Computed values

According to SevenNet-l3i5 (machine-learned potential), orthorhombic OsBi2 (Pnnm, #58) has a unit-cell volume of 146.6 Å³, a number of formula units Z of 2 and a volume per atom of 24.43 Å³.